| crystal | symmetry | theory | remark | result |
|---|---|---|---|---|
| Tl2AgGaF6 | Fm-3m, no. 225 | DFT-r2SCAN | - | unit-cell volume (Z = 4) 636.4 Å³ |
| SrRhGeSi2 | I4mm | AM05 | - | unit-cell volume 184.5 Å³; number of formula units Z 2 |
| Y6IrSe5 | C2/m, no. 12 | r²SCAN+rVV10 | - | unit-cell volume 583.9 Å³; number of formula units Z 2 |
| ZnSnO2 | P4mm, no. 99 | PBE+D3(BJ) | - | unit-cell volume (4 atoms) 67.08 Å³; volume per atom 16.77 Å³ |
| SnGeO3 | R-3, no. 148 | r²SCAN+rVV10 | - | unit-cell volume (hexagonal axes, Z = 6) 438.0 Å³ |
| KMnZnAs2 | I-4m2, no. 119 | DFT-r2SCAN | - | unit-cell volume 232.9 Å³; number of atoms in the cell 10 |
| BaTiO3 | Amm2 | rSCAN | - | unit-cell volume 130.8 Å³; number of atoms in the cell 10; volume per atom 13.08 Å³ |
| Ca2Ag2ZnNi7 | Pm, no. 6 | r²SCAN+rVV10 | - | unit-cell volume (Z = 1) 166.6 Å³ |
| vanadium(III) iodide | C2/c, no. 15 | r²SCAN+U+rVV10 | - | unit-cell volume 574.9 Å³; number of atoms in the cell 16; volume per atom 35.93 Å³ |
| LuBiV2O8 | I-4, no. 82 | DFT-HSE06 | - | unit-cell volume 288.3 Å³; number of formula units Z 2 |
| FrK2Ag3As2 | R-3m, no. 166 | r²SCAN+rVV10 | - | unit-cell volume (hexagonal axes) 686.6 Å³; number of atoms in the cell 24 |
| MnCoIrAl | F-43m, no. 216 | DFT-r2SCAN | - | unit-cell volume (16 atoms) 208.2 Å³ |
| ScTiPbN | P63mc, no. 186 | r²SCAN+SOC | - | unit-cell volume 128.9 Å³; number of atoms in the cell 8 |
| MgBeGe2As4 | I-4 | SevenNet-l3i5 (machine-learned potential) | - | unit-cell volume (16 atoms) 366.6 Å³; volume per atom 22.91 Å³ |
| Ca3Au2Sn2 | C2/m, no. 12 | DFT-r2SCAN | - | unit-cell volume (14 atoms) 377.9 Å³ |
| cubic YSn3 | - | DFT-PBE | - | unit-cell volume (Z = 1) 104.8 Å³ |
| Cu2SiSe3 | Imm2, no. 44 | DFT-PBEsol | - | unit-cell volume 243.7 Å³; number of formula units Z 2; volume per atom 20.31 Å³ |
| dolomite CaMgC2O6 | - | MACE-MPA-0 (machine-learned potential) | - | unit-cell volume (hexagonal axes) 330.8 Å³; number of atoms in the cell 30 |
| AgPS3 | Immm | DFT-PBEsol | - | unit-cell volume (Z = 4) 468.4 Å³ |
| Pt2AuSi4 | R-3m | DFT-r2SCAN | - | unit-cell volume (hexagonal axes) 348.8 Å³; number of formula units Z 3 |
| Ti7Sn3O20 | Cmmm, no. 65 | DFT-r2SCAN | - | unit-cell volume (Z = 2) 654.6 Å³ |
| NaCl-type yttrium(III) phosphide | - | DFT-r2SCAN | - | unit-cell volume (Z = 4) 183.5 Å³; volume per atom 22.94 Å³ |
| AuAgCl2 | R3m, no. 160 | DFT-PBEsol | - | unit-cell volume (hexagonal axes) 277.8 Å³; number of formula units Z 3; volume per atom 23.15 Å³ |
| hexagonal tungsten mononitride | P-6m2, no. 187 | SCAN | - | unit-cell volume 20.24 Å³; number of formula units Z 1 |
| In2B2N3P | Amm2, no. 38 | PET-OMAD-S (machine-learned potential) | doubtful: it relaxed to a cell whose proportions differ from the given one's by over 8% | unit-cell volume (16 atoms) 202.8 Å³ |
| InBNP | R3m, no. 160 | DFT-PBEsol | - | unit-cell volume (hexagonal axes) 164.9 Å³; number of atoms in the cell 12 |
| Zr3S5Se | Cm | r²SCAN+D3(BJ) | - | unit-cell volume 418.5 Å³; number of atoms in the cell 18 |
| TiAsSe | C2/m, no. 12 | BEEF-vdW | - | unit-cell volume 221.1 Å³; number of formula units Z 4 |
| dipotassium tetrachloroplatinate | P4/mmm, no. 123 | DFT-r2SCAN | - | unit-cell volume (Z = 1) 204.0 Å³; volume per atom 29.15 Å³ |
| RbScGeBr6 | P312, no. 149 | MS0 | - | unit-cell volume (9 atoms) 330.6 Å³ |
| molybdenum dinitride | P63/mmc, no. 194 | revPBE | - | unit-cell volume (6 atoms) 57.72 Å³; volume per atom 9.620 Å³ |
| Na2CaMgAs2 | P-4m2 | LAK | - | unit-cell volume (Z = 1) 157.9 Å³ |